formula  symmetry  case  method  remark  result
Tl2GeIBr3  I4mm, no. 107  -  r²SCAN+rVV10  -  electron density of states mass 0.78 m_e; effective density of conduction states at 300 K 1.7e+19 per cm³; distance to the next conduction band 0.00 eV; hole mass 0.13 m_e; hole density of states mass 0.35 m_e; effective density of valence states at 300 K 5.3e+18 per cm³
Sc6Cu5In  Cmmm  -  r²SCAN  -  width of hyperbolic range 0.00 eV; mean interband ε2 from 800 to 2500 nm 21
ScMgRuPt  F-43m, no. 216  -  r²SCAN  -  interband ε2 (0.5 eV) 47; interband ε2 (0.75 eV) 13; interband ε2 (1 eV) 13; interband ε2 (1.25 eV) 23; interband ε2 (1.5 eV) 23; interband ε2 (2 eV) 12
NaEr(PO4)F  C2/m  holes  r²SCAN with spin–orbit coupling  The holes are so heavy that they may hop rather than move in bands, which the calculation assumes  Seebeck coefficient at 900 K (doping 1e+18 per cm³) 892 μV/K; Seebeck coefficient at 900 K (doping 1e+19 per cm³) 694 μV/K; Seebeck coefficient at 900 K (doping 1e+20 per cm³) 496 μV/K; Seebeck coefficient at 900 K (doping 1e+21 per cm³) 298 μV/K
SrCoAs2  Cmcm, no. 63  -  r²SCAN  -  largest spin moment within a sphere 0.93 μB
full-Heusler Sr2AuBi  -  -  r²SCAN+rVV10 and r²SCAN  -  electron Frohlich coupling 0.224; electron polaron binding 3.3 meV; electron polaron mass 0.15 m_e; hole Frohlich coupling 0.195; hole polaron binding 2.9 meV; hole polaron mass 0.15 m_e
LaCuGa2Si  Imm2, no. 44  -  r²SCAN  -  states at the Fermi level per eV per atom of its element (La 5d) 0.29; states at the Fermi level per eV per atom of its element (La 4f) 0.12; states at the Fermi level per eV per atom of its element (Cu 3d) 0.069; states at the Fermi level per eV per atom of its element (Ga 4s) 0.046; states at the Fermi level per eV per atom of its element (Ga 4p) 0.15; states at the Fermi level per eV per atom of its element (Si 3p) 0.21
NH4N2SO2F5  P2_1/m, no. 11  -  r²SCAN+rVV10  -  energy above hull 381 meV/atom; cohesive energy 3.38 eV/atom; density 2.32 g/cm³
Ba3Si4P6  P2_1/m, no. 11  -  r²SCAN  -  density 3.72 g/cm³; energy above competing phases -1 meV/atom; cohesive energy 4.29 eV/atom
Fr3AuSn4  Pmmn, no. 59  -  r²SCAN  -  energy of formation -0.38 eV per atom
Aem2 Bi2TeO5(100) on I4/mmm BaO2(001)  -  -  r²SCAN+rVV10 with HSE06 band edges  -  valence offset (film less substrate) -0.318 eV; conduction offset (film less substrate) -1.09 eV
orthorhombic lanthanum ytterbium oxide  Pnma, no. 62  -  r²SCAN  -  elastic constant (C44) 69.3 GPa; elastic constant (C55) 66.2 GPa; elastic constant (C66) 79.3 GPa
TiTa2NbB4  Pmm2, no. 25  -  r²SCAN  -  states at the Fermi level per eV per atom of its element (Ti 3d) 0.45; states at the Fermi level per eV per atom of its element (Ta 5d) 0.36; states at the Fermi level per eV per atom of its element (Nb 4d) 0.45; states at the Fermi level per eV per atom of its element (B 2p) 0.043
FeSiB  C2/m  -  r²SCAN  -  elastic constant (C46) -12.6 GPa
In7RuV8O32  C2/m, no. 12  -  HSE06  -  density 4.70 g/cm³; energy above competing phases 8 meV/atom
In2CrF6  P-1, no. 2  -  r²SCAN+U shifted to the HSE06 gap  -  computed onset above band gap 0.20 eV; onset of direct absorption at 10 per μm 5.11 eV; direct absorption at 589 nm 0.00 per μm; efficiency of an ideal solar cell 0.5 μm thick by direct absorption 7.7 %
BaTiO3/NaTa0.5Nb0.5O3 interface, pseudomorphic on La0.5Bi0.5GaO3(001)  -  -  a dielectric-dependent hybrid with spin–orbit coupling  this method failed a lab check: barrier for electrons  electron barrier from the first layer into the second 0.191 eV
ordered Mg0.5Zn0.5S(11-20)  P3m1, no. 156  outermost layer MgZnS2, subsurface MgZnS2  r²SCAN  -  surface energy 0.54 J/m²
YAl2Sn2  Cmcm, no. 63  -  r²SCAN  -  states at the Fermi level 0.43 per eV per atom
a-Nb0.6Sc0.4O2.1 on top of GaN  -  -  r²SCAN with hybrid band edges  a learned potential made the glass; this method failed a lab check: barrier for electrons  electron barrier 1.101 eV
Pb2MgSbP  Cmc2_1, no. 36  -  PET-OMat-S (machine-learned potential)  -  energy of formation -0.11 eV per atom
K6CdO4  P6_3mc, no. 186  -  r²SCAN  -  largest longitudinal e 0.24 C/m²; largest longitudinal d 5.8 pC/N; largest shear d 7.7 pC/N; size of hydrostatic d 0.5 pC/N; largest longitudinal g 73.0 mV m/N; largest thickness coupling k2 1.2 %
film of tetragonal Mo5Ge3 (110) on TiSi2 (001) [Fddd], coincidence cell 3  -  -  r²SCAN+rVV10  -  work of separation 3.86 J/m²; shortest distance across 2.43 Å; contact potential 1.02 eV
PaVO4F  C2/m, no. 12  -  HSE06  -  sizes of the largest moments within atomic spheres (V) 0.69 μB
AgIn4Sn4  I-42m, no. 121  -  r²SCAN  -  shear modulus 8.7 GPa; Young's modulus 24.7 GPa; Poisson ratio 0.42; density 7.04 g/cm³; hydrostatic bulk modulus 50.4 GPa; universal anisotropy index 1.7
O  P42/mnm  at 8 GPa  sX-LDA  -  extinction coefficient at 589 nm 0.000; extinction coefficient at 193 nm 0.000
Sc2CSb  P6_3/mmc, no. 194  -  r²SCAN  -  volume 18.0 Å³ per atom
Ba(ClO3)2·H2O  C2/c, no. 15  hole self-trapping  r²SCAN  -  trapping energy 1.16 eV; level above valence band 2.74 eV; distortion energy 1.58 eV
Zr2Nb2Ge3  C2/m, no. 12  ε_biax = +1.5% in the (001) plane  LDA  -  density of states within about 0.2 eV of the Fermi level 0.454 states/eV per atom
La2Ni3Ga6  P-62m  -  r²SCAN  -  plasma frequency 3.46 eV; rms Fermi velocity 4.13 ×10⁵ m/s; resistivity times mean free path 17.7 ×10⁻¹⁶ Ω m²; lowest plasma frequency 2.90 eV; highest plasma frequency 4.38 eV; resistivity times mean free path along best axis 10.2 ×10⁻¹⁶ Ω m²
ordered CuSe0.5S0.5  P2_1, no. 4  -  HSE06  -  computed band gap 0.00 eV
Na2Sn3Cl8  C2/m  -  r²SCAN+rVV10 shifted to the HSE06 gap  -  onset of direct absorption at 1 per μm 3.66 eV; computed onset above band gap 0.09 eV; onset of direct absorption at 10 per μm 4.37 eV; direct absorption at 589 nm 0.00 per μm; efficiency of an ideal solar cell 0.5 μm thick by direct absorption 0.7 %